Computed values

r²SCAN run on La₂ZnGe (No. 11) finished: K0 = 55 GPa
r²SCAN run on FeCo₄Ni₈ (No. 12) finished: K0 = 215 GPa
r²SCAN run on Y₅Si₃ (No. 193) finished: K0 = 75 GPa
PBEsol run on LaTiBiO₆ (No. 149) finished: K0 = 129 GPa